DFT results

Bi₂Ge₂S₅ (space group P-3m1, No. 164); r2SCAN+rVV10; absolute value of the nuclear quadrupole coupling constant of germanium: 0.767 MHz; highest nuclear quadrupole resonance frequency of germanium: 0.128 MHz